| compound | space group | method | remark | result |
|---|---|---|---|---|
| LaZnSbO | P4/nmm, tetragonal | r2SCAN+SOC | The undoped crystal's own electrons and holes change the coefficient by 10 μV/K or more up to 10¹⁹ per cm³ at 300 K, up to 10²⁰ at 600 K and up to 10²⁰ at 900 K, and the second set's often at heavier doping and lower temperature too. Those values, of which some even have their sign reversed, hang on the gap, and on giving electrons and holes the same relaxation time. r2SCAN can close a real gap. HSE06 gives these bands a gap of 0.36 eV | undoped conductivity σ divided by scattering time τ at room temperature 1.1 ×10¹⁸ per Ω m s; undoped conductivity σ divided by scattering time τ at 600 K 3.1 ×10¹⁸ per Ω m s; undoped conductivity σ divided by scattering time τ at 900 K 5.9 ×10¹⁸ per Ω m s |
| CuNbS3 | Pnma, orthorhombic | r2SCAN+SOC | The undoped crystal's own electrons and holes change the coefficient by 10 μV/K or more up to 10¹⁹ per cm³ at 600 K and up to 10²⁰ at 900 K, and the second set's often at heavier doping and lower temperature too. Those values hang on the gap, and on giving electrons and holes the same relaxation time. r2SCAN usually makes a gap too narrow | undoped electrical conductivity over relaxation time along the c axis at room temperature 5e-05 ×10¹⁸ per Ω m s; undoped electrical conductivity over relaxation time along the c axis at 600 K 0.017 ×10¹⁸ per Ω m s; undoped electrical conductivity over relaxation time along the c axis at 900 K 0.15 ×10¹⁸ per Ω m s |
| niobium(III) oxide | C2/c, monoclinic | HSE06+SOC | - | undoped conductivity σ divided by scattering time τ at room temperature 74 ×10¹⁸ per Ω m s; undoped conductivity σ divided by scattering time τ at 600 K 74 ×10¹⁸ per Ω m s; undoped conductivity σ divided by scattering time τ at 900 K 76 ×10¹⁸ per Ω m s |
| In2SeS | P3m1, trigonal | r2SCAN+SOC | The undoped crystal's own electrons and holes change the coefficient by 10 μV/K or more up to 10¹⁸ per cm³ at 900 K, and the second set's often at heavier doping and lower temperature too. Those values hang on the gap, and on giving electrons and holes the same relaxation time. r2SCAN usually makes a gap too narrow. HSE06 gives these bands a gap of 1.04 eV | undoped conductivity σ divided by scattering time τ at 600 K 0.0019 ×10¹⁸ per Ω m s; undoped conductivity σ divided by scattering time τ at 900 K 0.046 ×10¹⁸ per Ω m s |
| TiS2 | P63mc | r2SCAN+SOC | The undoped crystal's own electrons and holes change the coefficient by 10 μV/K or more up to 10¹⁸ per cm³ at 300 K, up to 10²⁰ at 600 K and up to 10²⁰ at 900 K, and the second set's often at heavier doping and lower temperature too. Those values hang on the gap, and on giving electrons and holes the same relaxation time. r2SCAN usually makes a gap too narrow. HSE06 gives these bands a gap of 0.68 eV | undoped conductivity σ divided by scattering time τ at room temperature 0.13 ×10¹⁸ per Ω m s; undoped conductivity σ divided by scattering time τ at 600 K 2.4 ×10¹⁸ per Ω m s; undoped conductivity σ divided by scattering time τ at 900 K 8.0 ×10¹⁸ per Ω m s |
| BiInAl2S6 | C2/c | r2SCAN+SOC | - | undoped conductivity σ divided by scattering time τ at 900 K 0.00020 ×10¹⁸ per Ω m s |
| TlErSe2 | R-3m, rhombohedral | r2SCAN+SOC | - | undoped conductivity σ divided by scattering time τ at 900 K 0.0032 ×10¹⁸ per Ω m s |
| AuGaO2 | R-3m, rhombohedral | r2SCAN+SOC | The undoped crystal's own electrons and holes change the coefficient by 10 μV/K or more up to 10¹⁸ per cm³ at 300 K, up to 10²⁰ at 600 K and up to 10²⁰ at 900 K, and the second set's often at heavier doping and lower temperature too. Those values hang on the gap, and on giving electrons and holes the same relaxation time. r2SCAN usually makes a gap too narrow. HSE06 gives these bands a gap of 0.94 eV | undoped conductivity σ divided by scattering time τ at room temperature 0.076 ×10¹⁸ per Ω m s; undoped conductivity σ divided by scattering time τ at 600 K 1.2 ×10¹⁸ per Ω m s; undoped conductivity σ divided by scattering time τ at 900 K 3.8 ×10¹⁸ per Ω m s |
| Au3NbTe2Se2 | Cmm2, orthorhombic | r2SCAN+SOC | The undoped crystal's own electrons and holes change the coefficient by 10 μV/K or more up to 10¹⁸ per cm³ at 900 K, and the second set's often at heavier doping and lower temperature too. Those values hang on the gap, and on giving electrons and holes the same relaxation time. r2SCAN usually makes a gap too narrow. HSE06 gives these bands a gap of 1.46 eV | undoped conductivity σ divided by scattering time τ at 600 K 0.00018 ×10¹⁸ per Ω m s; undoped conductivity σ divided by scattering time τ at 900 K 0.011 ×10¹⁸ per Ω m s |
| HgZnSe2 | P-4m2, tetragonal | r2SCAN+SOC | The undoped crystal's own electrons and holes change the coefficient by 10 μV/K or more up to 10¹⁸ per cm³ at 600 K and up to 10¹⁹ at 900 K, and the second set's often at heavier doping and lower temperature too. Those values, of which some even have their sign reversed, hang on the gap, and on giving electrons and holes the same relaxation time. r2SCAN usually makes a gap too narrow. HSE06 gives these bands a gap of 0.79 eV | undoped conductivity σ divided by scattering time τ at room temperature 0.0021 ×10¹⁸ per Ω m s; undoped conductivity σ divided by scattering time τ at 600 K 0.13 ×10¹⁸ per Ω m s; undoped conductivity σ divided by scattering time τ at 900 K 0.62 ×10¹⁸ per Ω m s |
| Ag2GeSe2S | Cmc2_1, orthorhombic | r2SCAN+SOC | The undoped crystal's own electrons and holes change the coefficient by 10 μV/K or more up to 10¹⁸ per cm³ at 600 K and up to 10¹⁹ at 900 K, and the second set's often at heavier doping and lower temperature too. Those values, of which some even have their sign reversed, hang on the gap, and on giving electrons and holes the same relaxation time. r2SCAN usually makes a gap too narrow. HSE06 gives these bands a gap of 1.05 eV | undoped electrical conductivity over relaxation time along the c axis at room temperature 0.00019 ×10¹⁸ per Ω m s; undoped electrical conductivity over relaxation time along the c axis at 600 K 0.051 ×10¹⁸ per Ω m s; undoped electrical conductivity over relaxation time along the c axis at 900 K 0.41 ×10¹⁸ per Ω m s |
| Au2SnS3 | Cmc21 | HSE06+SOC | - | undoped conductivity σ along lattice vector a divided by scattering time τ at 900 K 3.5e-05 ×10¹⁸ per Ω m s; undoped electrical conductivity over relaxation time along the b axis at 900 K 4.5e-05 ×10¹⁸ per Ω m s; undoped electrical conductivity over relaxation time along the c axis at 900 K 5.5e-05 ×10¹⁸ per Ω m s |
| WMo3Te2Se6 | P3m1, trigonal | HSE06+SOC | - | undoped conductivity σ along lattice vector a divided by scattering time τ at 600 K 0.0050 ×10¹⁸ per Ω m s; undoped conductivity σ along lattice vector a divided by scattering time τ at 900 K 0.11 ×10¹⁸ per Ω m s |
| Sr2Cu2S3 | C2/m, monoclinic | r2SCAN+SOC | The undoped crystal's own electrons and holes change the coefficient by 10 μV/K or more up to 10¹⁸ per cm³ at 900 K, and the second set's often at heavier doping and lower temperature too. Those values hang on the gap, and on giving electrons and holes the same relaxation time. r2SCAN usually makes a gap too narrow. HSE06 gives these bands a gap of 1.84 eV | conductivity-to-relaxation-time ratio (undoped, most conductive direction, 600 K) 0.00057 ×10¹⁸ per Ω m s; conductivity-to-relaxation-time ratio (undoped, most conductive direction, 900 K) 0.030 ×10¹⁸ per Ω m s; intrinsic conductivity per relaxation time σ/τ at 600 K along the second most conductive axis 0.00055 ×10¹⁸ per Ω m s; intrinsic conductivity per relaxation time σ/τ at 900 K along the second most conductive axis 0.029 ×10¹⁸ per Ω m s; smallest principal value of intrinsic σ/τ at 600 K 0.00027 ×10¹⁸ per Ω m s; smallest principal value of intrinsic σ/τ at 900 K 0.012 ×10¹⁸ per Ω m s |
| L12 Pt3Pb | Pm-3m, cubic | HSE06+SOC | - | undoped conductivity σ divided by scattering time τ at room temperature 33 ×10¹⁸ per Ω m s; undoped conductivity σ divided by scattering time τ at 600 K 41 ×10¹⁸ per Ω m s; undoped conductivity σ divided by scattering time τ at 900 K 52 ×10¹⁸ per Ω m s |
| Ba3SnP3 | P2_1/c, monoclinic | HSE06+SOC | - | undoped conductivity σ divided by scattering time τ at 900 K 0.0019 ×10¹⁸ per Ω m s |
| Sr3GeO | Imma, orthorhombic | HSE06+SOC | - | undoped conductivity σ divided by scattering time τ at room temperature 1.6e-05 ×10¹⁸ per Ω m s; undoped conductivity σ divided by scattering time τ at 600 K 0.013 ×10¹⁸ per Ω m s; undoped conductivity σ divided by scattering time τ at 900 K 0.16 ×10¹⁸ per Ω m s |
| HfRuIrAl | F-43m, cubic | r2SCAN+SOC | The undoped crystal's own electrons and holes change the coefficient by 10 μV/K or more up to 10¹⁹ per cm³ at 300 K, up to 10¹⁹ at 600 K and up to 10²⁰ at 900 K, and the second set's often at heavier doping and lower temperature too. Those values, of which some even have their sign reversed, hang on the gap, and on giving electrons and holes the same relaxation time. HSE06 gives these bands a gap of 0.49 eV | undoped conductivity σ divided by scattering time τ at room temperature 1.1 ×10¹⁸ per Ω m s; undoped conductivity σ divided by scattering time τ at 600 K 4.9 ×10¹⁸ per Ω m s; undoped conductivity σ divided by scattering time τ at 900 K 10 ×10¹⁸ per Ω m s |
| silver arsenate | R3c, rhombohedral | HSE06+SOC | - | undoped conductivity σ along lattice vector a divided by scattering time τ at 900 K 0.0021 ×10¹⁸ per Ω m s; undoped electrical conductivity over relaxation time along the c axis at 900 K 0.0026 ×10¹⁸ per Ω m s |
| CaBe2As2 | P-3m1, trigonal | HSE06+SOC | - | undoped conductivity σ divided by scattering time τ at 600 K 0.00013 ×10¹⁸ per Ω m s; undoped conductivity σ divided by scattering time τ at 900 K 0.0098 ×10¹⁸ per Ω m s |
| Sr3Ca3As4P2 | P-62m, hexagonal | HSE06+SOC | - | undoped conductivity σ divided by scattering time τ at room temperature 6e-06 ×10¹⁸ per Ω m s; undoped conductivity σ divided by scattering time τ at 600 K 0.0096 ×10¹⁸ per Ω m s; undoped conductivity σ divided by scattering time τ at 900 K 0.15 ×10¹⁸ per Ω m s |
| HfZr2N4 | Cmcm, orthorhombic | r2SCAN+SOC | The undoped crystal's own electrons and holes change the coefficient by 10 μV/K or more up to 10¹⁸ per cm³ at 300 K, up to 10¹⁹ at 600 K and up to 10²⁰ at 900 K, and the second set's often at heavier doping and lower temperature too. Those values, of which some even have their sign reversed, hang on the gap, and on giving electrons and holes the same relaxation time. r2SCAN usually makes a gap too narrow. HSE06 gives these bands a gap of 0.71 eV | undoped conductivity σ divided by scattering time τ at room temperature 0.013 ×10¹⁸ per Ω m s; undoped conductivity σ divided by scattering time τ at 600 K 0.45 ×10¹⁸ per Ω m s; undoped conductivity σ divided by scattering time τ at 900 K 1.8 ×10¹⁸ per Ω m s |
| Y2Se3 | C2/m | HSE06+SOC | - | conductivity-to-relaxation-time ratio (undoped, most conductive direction, 900 K) 7.8e-05 ×10¹⁸ per Ω m s; intrinsic conductivity per relaxation time σ/τ at 900 K along the second most conductive axis 7.1e-05 ×10¹⁸ per Ω m s; smallest principal value of intrinsic σ/τ at 900 K 6.5e-05 ×10¹⁸ per Ω m s |
| YPtGe2 | Immm | r2SCAN+SOC | The undoped crystal's own electrons and holes change the coefficient by 10 μV/K or more up to 10²¹ per cm³ at 300 K, up to 10²¹ at 600 K and up to 10²¹ at 900 K, and the second set's often at heavier doping and lower temperature too. Those values hang on the overlap, and on giving electrons and holes the same relaxation time. HSE06 gives these bands no gap | undoped electrical conductivity over relaxation time along the c axis at room temperature 200 ×10¹⁸ per Ω m s; undoped electrical conductivity over relaxation time along the c axis at 600 K 200 ×10¹⁸ per Ω m s; undoped electrical conductivity over relaxation time along the c axis at 900 K 200 ×10¹⁸ per Ω m s |
| KCuZrS3 | Cmcm, orthorhombic | r2SCAN+SOC | The undoped crystal's own electrons and holes change the coefficient by 10 μV/K or more up to 10¹⁹ per cm³ at 900 K, and the second set's often at heavier doping and lower temperature too. Those values hang on the gap, and on giving electrons and holes the same relaxation time. r2SCAN usually makes a gap too narrow. HSE06 gives these bands a gap of 1.49 eV | undoped conductivity σ along lattice vector a divided by scattering time τ at 600 K 0.0089 ×10¹⁸ per Ω m s; undoped conductivity σ along lattice vector a divided by scattering time τ at 900 K 0.22 ×10¹⁸ per Ω m s; undoped electrical conductivity over relaxation time along the b axis at 600 K 8.3e-05 ×10¹⁸ per Ω m s; undoped electrical conductivity over relaxation time along the b axis at 900 K 0.0015 ×10¹⁸ per Ω m s; undoped electrical conductivity over relaxation time along the c axis at 600 K 0.0017 ×10¹⁸ per Ω m s; undoped electrical conductivity over relaxation time along the c axis at 900 K 0.043 ×10¹⁸ per Ω m s |
| Bi2Sb2Te3Se3 | R3m, rhombohedral | HSE06+SOC | - | undoped conductivity σ along lattice vector a divided by scattering time τ at room temperature 0.30 ×10¹⁸ per Ω m s; undoped conductivity σ along lattice vector a divided by scattering time τ at 600 K 1.3 ×10¹⁸ per Ω m s; undoped conductivity σ along lattice vector a divided by scattering time τ at 900 K 2.8 ×10¹⁸ per Ω m s |
| molybdenum dinitride | P-6m2, hexagonal | r2SCAN+SOC | The undoped crystal's own electrons and holes change the coefficient by 10 μV/K or more up to 10¹⁸ per cm³ at 900 K, and the second set's often at heavier doping and lower temperature too. Those values hang on the gap, and on giving electrons and holes the same relaxation time. r2SCAN usually makes a gap too narrow. HSE06 gives these bands a gap of 1.17 eV | undoped conductivity σ along lattice vector a divided by scattering time τ at 600 K 0.00040 ×10¹⁸ per Ω m s; undoped conductivity σ along lattice vector a divided by scattering time τ at 900 K 0.020 ×10¹⁸ per Ω m s; undoped electrical conductivity over relaxation time along the c axis at 600 K 0.00042 ×10¹⁸ per Ω m s; undoped electrical conductivity over relaxation time along the c axis at 900 K 0.023 ×10¹⁸ per Ω m s |
| Ge7Si25 | P1, triclinic | r2SCAN+SOC | The undoped crystal's own electrons and holes change the coefficient by 10 μV/K or more up to 10¹⁸ per cm³ at 600 K and up to 10¹⁹ at 900 K, and the second set's often at heavier doping and lower temperature too. Those values hang on the gap, and on giving electrons and holes the same relaxation time. r2SCAN usually makes a gap too narrow. HSE06 gives these bands a gap of 1.03 eV | undoped conductivity σ divided by scattering time τ at 600 K 0.013 ×10¹⁸ per Ω m s; undoped conductivity σ divided by scattering time τ at 900 K 0.22 ×10¹⁸ per Ω m s |
| selenium | C222_1, orthorhombic | r2SCAN+SOC | - | undoped conductivity σ divided by scattering time τ at 900 K 0.0022 ×10¹⁸ per Ω m s |
| cubic scandium trihydride | - | HSE06+SOC | - | undoped conductivity σ divided by scattering time τ at room temperature 160 ×10¹⁸ per Ω m s; undoped conductivity σ divided by scattering time τ at 600 K 160 ×10¹⁸ per Ω m s; undoped conductivity σ divided by scattering time τ at 900 K 170 ×10¹⁸ per Ω m s |
| NaLi3Si6 | Pnma, orthorhombic | r2SCAN+SOC | The undoped crystal's own electrons and holes change the coefficient by 10 μV/K or more up to 10¹⁸ per cm³ at 300 K, up to 10¹⁹ at 600 K and up to 10²⁰ at 900 K, and the second set's often at heavier doping and lower temperature too. Those values hang on the gap, and on giving electrons and holes the same relaxation time. r2SCAN usually makes a gap too narrow. HSE06 gives these bands a gap of 0.47 eV | undoped electrical conductivity over relaxation time along the c axis at room temperature 0.016 ×10¹⁸ per Ω m s; undoped electrical conductivity over relaxation time along the c axis at 600 K 0.55 ×10¹⁸ per Ω m s; undoped electrical conductivity over relaxation time along the c axis at 900 K 2.1 ×10¹⁸ per Ω m s |
| Cd2Sn2Sb3As | C2 | HSE06+SOC | - | undoped conductivity σ divided by scattering time τ at room temperature 0.21 ×10¹⁸ per Ω m s; undoped conductivity σ divided by scattering time τ at 600 K 0.73 ×10¹⁸ per Ω m s; undoped conductivity σ divided by scattering time τ at 900 K 1.5 ×10¹⁸ per Ω m s |